Simulation summary

Calculations on Sb-121 Mossbauer data on Rb3Cd2SbO6 (#12) with r2SCAN yield a Sb isomer shift δ (vs. InSb) of 7.18 mm/s, a Sb quadrupole coupling constant of -1.10 mm/s, an electric field gradient Vzz at Sb of 2.52 ×10²¹ V/m² and an electric field gradient asymmetry η at the antimony nucleus of 0.06.
With r2SCAN+rVV10, we obtain for Sb-121 Mossbauer data on LaYSb (#129) a Sb isomer shift δ (vs. InSb) of 1.61 mm/s and an electric field gradient asymmetry η at the antimony nucleus of 0.00.
Calculations on Sb-121 Mossbauer data on AgSb2O6 (#12) with r2SCAN yield a Sb isomer shift δ (vs. InSb) of 7.77 mm/s, a Sb quadrupole coupling constant of -2.90 mm/s, an electric field gradient Vzz at Sb of 6.62 ×10²¹ V/m² and an electric field gradient asymmetry η at the antimony nucleus of 0.89.
With r2SCAN, we obtain for the 121Sb Mössbauer spectrum of CsSb(SO4)F2 (Pna21) a Sb isomer shift δ (vs. InSb) of -6.31 mm/s, a Sb quadrupole coupling constant of 16.73 mm/s, an electric field gradient Vzz at Sb of -38.2 ×10²¹ V/m² and an electric field gradient asymmetry η at the antimony nucleus of 0.24.
With r2SCAN+rVV10, we obtain for Sb-121 Mossbauer data on SrLa2Sb2 (#127) a Sb isomer shift δ (vs. InSb) of 1.29 mm/s.
Calculations on Sb-121 Mossbauer data on La7SbP5 (#63) with r2SCAN+rVV10 yield a Sb isomer shift δ (vs. InSb) of 1.14 mm/s, a Sb quadrupole coupling constant of 3.75 mm/s, an electric field gradient Vzz at Sb of -8.56 ×10²¹ V/m² and an electric field gradient asymmetry η at the antimony nucleus of 0.65.
With r2SCAN+rVV10, we obtain for Sb-121 Mossbauer data on BaSnSb (#129) a Sb isomer shift δ (vs. InSb) of 0.22 mm/s, a Sb quadrupole coupling constant of -9.82 mm/s, an electric field gradient Vzz at Sb of 22.4 ×10²¹ V/m² and an electric field gradient asymmetry η at the antimony nucleus of 0.00.
Calculations on Sb-121 Mossbauer data on Sc2SiSb (#63) with r2SCAN yield a Sb isomer shift δ (vs. InSb) of 1.13 mm/s, a Sb quadrupole coupling constant of -1.54 mm/s, an electric field gradient Vzz at Sb of 3.51 ×10²¹ V/m² and an electric field gradient asymmetry η at the antimony nucleus of 0.57.
With r2SCAN+rVV10, we obtain for the 121Sb Mössbauer spectrum of Cu2ScSb2O4Se2 (I4/mmm) a Sb isomer shift δ (vs. InSb) of -5.48 mm/s, a Sb quadrupole coupling constant of 8.36 mm/s, an electric field gradient Vzz at Sb of -19.1 ×10²¹ V/m² and an electric field gradient asymmetry η at the antimony nucleus of 0.00.
With r2SCAN+rVV10, we obtain for the 121Sb Mössbauer spectrum of Ba4SbAsO (Cmcm) a Sb isomer shift δ (vs. InSb) of 1.31 mm/s, a Sb quadrupole coupling constant of 2.66 mm/s, an electric field gradient Vzz at Sb of -6.08 ×10²¹ V/m² and an electric field gradient asymmetry η at the antimony nucleus of 0.66.
Calculations on the 121Sb Mössbauer spectrum of Ti5AlSb2 (I4/mcm) with r2SCAN yield a Sb isomer shift δ (vs. InSb) of 2.25 mm/s, a Sb quadrupole coupling constant of -5.39 mm/s, an electric field gradient Vzz at Sb of 12.3 ×10²¹ V/m² and an electric field gradient asymmetry η at the antimony nucleus of 0.84.
With r2SCAN+rVV10, we obtain for the 121Sb Mössbauer spectrum of La4SbAsS2 (P2/m) a Sb isomer shift δ (vs. InSb) of 1.13 mm/s, a Sb quadrupole coupling constant of -0.75 mm/s, an electric field gradient Vzz at Sb of 1.72 ×10²¹ V/m² and an electric field gradient asymmetry η at the antimony nucleus of 0.60.